Computed values

lithium thallium lead chloride LiTlPb₂Cl₆ (space group No. 146); r2SCAN+rVV10; energy above the ground-state hull 90 meV atom⁻¹; crystal binding energy relative to isolated atoms 3.27 eV/atom; ρ_calc 4.78 g cm⁻³; heat of formation with spin-orbit effects included -1.388 eV/atom
intermetallic BaSrAgZn (space group No. 216); r2SCAN meta-GGA; bare intraband plasma frequency ħω_p 4.27 eV; energy of the lowest plasmon mode 6.87 eV; plasmonic figure of merit −ε′/ε″ at 633 nm 0.35; opaque-surface solar absorptance α_sol 40 %; luminous transmittance T_lum for a 10 nm thin film 48 %; mean imaginary part of the interband dielectric function from 800 to 2500 nm 22
silver cadmium aluminum sulfide AgCd₂AlS₄ (space group No. 121); r2SCAN meta-GGA; average linear thermal expansion coefficient at 1000 K 6.4 ×10⁻⁶ K⁻¹; average linear thermal expansion coefficient at 1300 K 6.4 ×10⁻⁶ K⁻¹
CaBi2Te4 (space group R-3m); r2SCAN + SOC (remark: The undoped crystal's own electrons and holes change the coefficient by 10 μV/K or more up to 10¹⁸ per cm³ at 300 K, up to 10¹⁹ at 600 K and up to 10²⁰ at 900 K, and the second set's often at heavier doping and lower temperature too. Those values, of which some even have their sign reversed, hang on the gap, and on giving electrons and holes the same relaxation time. r2SCAN usually makes a gap too narrow. HSE06 gives these bands a gap of 0.16 eV); undoped thermopower at 300 K with ∇T along a -91 μV K⁻¹; undoped thermopower at 600 K with ∇T along a -65 μV K⁻¹; undoped thermopower at 900 K with ∇T along a -56 μV K⁻¹; Sc (undoped, 300 K) -124 μV K⁻¹
francium platinum oxide Fr₃PtO₄ (space group No. 139); r2SCAN meta-GGA; antiferromagnetic ordering temperature 56 K; magnetic transition temperature from mean-field theory (MFT) 73 K; ΘCW -77 K; magnon energy bandwidth 13 meV; fastest spin-wave speed 7.7 km s⁻¹
barium platinum tin arsenide BaPt₂SnAs (space group No. 11); r2SCAN meta-GGA; EFG Vzz (As) -9.98 ×10²¹ V/m²; EFG asymmetry parameter η at the As site 0.33; magnitude of the As quadrupole coupling constant 75.0 MHz; maximum arsenic nuclear quadrupole resonance (NQR) frequency 38.2 MHz
Mn3TiO8 (space group P63mc), at 300 K; r2SCAN+U; lattice thermal conductivity κL in the a direction 25 W/mK; κph ∥ b 25 W/mK; κph ∥ c 16 W/mK
SrAlSiN3 (space group P21); r2SCAN meta-GGA; Sr RMS displacement per axis at 0 K 0.039 Å; Al RMS displacement per axis at 0 K 0.041 Å; Si RMS displacement per axis at 0 K 0.038 Å; N RMS displacement per axis at 0 K 0.052 Å